DFT results

DFT (r2SCAN) predicts that NbRuSi in I4mm has a unit cell volume (6 atoms) of 86.25 Å³ and a volume per atom of 14.38 Å³. DFT (r2SCAN) gives KLaTa2O7 in Amm2 a unit cell volume of 335.1 Å³ and a number of formula units Z of 2. DFT (PBE) predicts that Er3Cr2GeSi2 in Cmcm has a unit-cell volume of 617.9 Å³, a number of atoms in the cell of 32 and a volume per atom of 19.31 Å³. hybrid DFT (HSE06) gives Ti8Ni2AgPd in I4/mmm a volume of the conventional unit cell (24 atoms) of 371.0 Å³. r2SCAN+rVV10 gives TlPbI3 in Cmcm a volume of the unit cell of 812.2 Å³ and a number of atoms in the cell of 20. DFT (r2SCAN) gives Cd4SnTe5 in I4/mmm a conventional cell volume (20 atoms) of 578.0 Å³ and a volume per atom of 28.90 Å³. DFT (r2SCAN) predicts that Ti3Pt4Sb4 in I-42m has a unit-cell volume (22 atoms) of 469.3 Å³. DFT (r2SCAN) gives ScTi2N3 in I4/mmm a volume of the unit cell (12 atoms) of 121.2 Å³.